hexagonal lutetium manganite (P6_3cm, No. 185)
functional: revPBE+D3
isotropic shear modulus: 72.2 GPa
isotropic Young's modulus: 188 GPa
isotropic Poisson's ratio: 0.304
elastic constant C11: 216 GPa
elastic constant C12: 112 GPa
elastic constant C13: 120 GPa

Y3Sc2 (C2/c, No. 15)
functional: r²SCAN
field gradient Vzz (Sc): 0.34 ×10²¹ V/m²
field gradient's asymmetry (Sc): 0.58
quadrupole coupling size (Sc): 1.78 MHz
highest NQR line (Sc): 0.368 MHz

Co7Pd (P-6m2, No. 187)
functional: GGA-PBEsol
volume: 11.1 Å³/atom

SrCaB12 (P4/mmm, No. 123)
functional: r²SCAN
absorption of a small sphere in water (400 to 700 nm): 3.0 μm²/μm³
absorption of a small sphere in water (700 to 1350 nm): 0.04 μm²/μm³